Simulation summary

Calculations on interstitial Cl in Cu2Al2Se3S (C2) with r2SCAN, against HSE06's band edges yield a defect's acceptor level, above the valence-band top of 1.17 eV and a defect's deepest level, from the nearer band edge of 1.17 eV.